Q: What does MACE-MPA-0 (machine-learned potential) give for FeCo5Mg2 in I4/mmm, no. 139?
A: The C44 is 101.3 GPa, the Poisson's ratio (Voigt–Reuss–Hill average) is 0.309, the polycrystalline longitudinal sound velocity is 5.562 km/s, the aggregate shear-wave velocity VS is 2.926 km/s and the Debye temperature ΘD from the average sound velocity is 418.2 K.

Q: What does r2SCAN+U+rVV10 give for CuMg2V2O8(101) in P2_1/c, no. 14?
A: The surface ionisation energy is 7.50 eV.